Computed values

r2SCANh gives SrZn$_{15}$S$_{16}$ [P3m1] a theoretical energy gap of 3.22 eV.

MS-B86bl gives NiSiS [Pca2$_{1}$] a mean atomic volume of 13.9 Å3/atom.

r2SCAN gives LuBiO$_{3}$ [Pnma] (absolute temperature 300 K) a cubic anharmonicity of the forces at classical thermal amplitudes as a percentage of the harmonic term of 17, a four-phonon percentage of the total scattering rate of heat-carrying phonons of 9 and a Wigner coherence term as a percentage of total κ$_{L}$ of 7.

r2SCAN+U gives NbVO$_{4}$ [P2/c] an elastic constant C$_{11}$ of 301 GPa, an elastic constant C$_{12}$ of 175 GPa, an elastic constant C$_{13}$ of 170 GPa, an elastic constant C$_{22}$ of 320 GPa, an elastic constant C$_{23}$ of 132 GPa and an elastic constant C$_{33}$ of 343 GPa.

r2SCAN gives GdPdHg [P-62m] a gadolinium site moment of 7.14 Bohr magnetons.

r2SCAN predicts that ZrCoGe [P4/nmm] has a theoretical energy gap of 0.00 eV.

r2SCAN + SOC predicts that La$_{3}$BiTe$_{3}$ [R-3] (remark: The undoped crystal's own electrons and holes change the coefficient by 10 μV/K or more up to 10¹⁹ per cm³ at 600 K and up to 10²⁰ at 900 K, and the second set's often at heavier doping and lower temperature too. Those values, of which some even have their sign reversed, hang on the gap, and on giving electrons and holes the same relaxation time. r2SCAN usually makes a gap too narrow. HSE06 gives these bands a gap of 0.49 eV) has an intrinsic conductivity per unit relaxation time (σ/τ) at T = 300 K of 0.0015 ×10¹⁸ per Ω m s, an intrinsic conductivity per unit relaxation time (σ/τ) at T = 600 K of 0.15 ×10¹⁸ per Ω m s and an intrinsic conductivity per unit relaxation time (σ/τ) at T = 900 K of 0.81 ×10¹⁸ per Ω m s.

r2SCAN predicts that CaYON [P4/mmm] has a Fröhlich coupling constant α for electrons of 1.19, an electron polaron binding energy of 82 meV, a polaron-renormalized electron effective mass of 0.37 m_e, a Fröhlich α (holes) of 1.42, a polaron binding energy for holes of 98 meV and a polaron effective mass m$_{p}$* (holes) of 0.58 m_e.